Calculated properties

Calculations on Sr3Lu4O9 [R3] with GW (G₀W₀@r2SCAN) yield a quasi-particle pole strength at the valence band top of 0.77 and a quasiparticle weight at the conduction band minimum of 0.85.
Calculations on Ga7AlSb8 [F-43m, cubic] with GW (G₀W₀@r2SCAN) yield a quasi-particle pole strength at the valence band top of 0.77, a quasiparticle weight at the conduction band minimum of 0.78 and a computed band-gap energy (incl. SOC) of 0.71 eV.